First-principles data

At the DD-RSH-CAM level, F on O's site in Ti2O(PO4)2 in P-1 (site 2i at 0.25 1.0 0.11) (remark: further charges may be stable) shows a transition level above valence band (+1/0) of 4.49 eV.
According to r²SCAN+D3(BJ), an As atom occupying a Sn lattice site in Nb1 Sn1 Ti2 in No. 225 (substituted fraction x = 1/8) has a substitution energy of -0.35 eV.